Calculated properties

Formula	Symmetry	Method	Position of the reflectivity dip [nm]	R_min at the reflectivity dip [%]
hexagonal Ag2 In1 Mg1	P63/mmc, No. 194	r2SCAN	700	62
tetragonal Co1 In2 Ir1 La6	I4/mmm, No. 139	r2SCAN	420	41
hexagonal Bi2 Fe1 Gd6	P-62m, No. 189	r²SCAN+rVV10	490	38
tetragonal Cu1 Sb3 Zr2	P-4m2, No. 115	r2SCAN	560	42
Hf3Mo2Au	P4/mmm	r2SCAN	500	41
orthorhombic Mo1 N2 Zr1	Pnma, No. 62	r2SCAN	440	43
orthorhombic Cu2 P1 Se3	Imm2, No. 44	r2SCAN	480	30